PET-MAD-S 1.6 (machine-learned potential) predicts that CHf2S MAX phase has a volume of the conventional unit cell (8 atoms) of 118.9 Å³ and a volume per atom of 14.86 Å³.

r2SCAN gives Ba2H2O2Pt (I4/mmm) a volume of the conventional unit cell of 207.2 Å³ and a number of atoms in the cell of 14.

PET-OMat-S (machine-learned potential) gives FeNaO2 (C2/m) (remark: doubtful) a volume of the conventional unit cell (Z = 2) of 87.82 Å³.

Stillinger-Weber (force field) predicts that wurtzite CdTe has a volume of the conventional unit cell of 137.7 Å³, a number of atoms in the cell of 4 and a volume per atom of 34.43 Å³.

r²SCAN+U predicts that CaLa7Mn8O24 (Pm) has a volume of the conventional unit cell of 476.0 Å³, a number of formula units Z of 1 and a volume per atom of 11.90 Å³.

PBEsol predicts that As2Cr2Sr (I4/mmm) has a volume of the conventional unit cell of 198.9 Å³ and a number of atoms in the cell of 10.

r²SCAN+rVV10 predicts that C6H15NO4 (P-3) has a volume of the conventional unit cell (52 atoms) of 373.4 Å³.

r²SCAN+rVV10 gives Bi2PtO6 (P63/mcm) a volume of the conventional unit cell of 300.8 Å³ and a number of atoms in the cell of 18.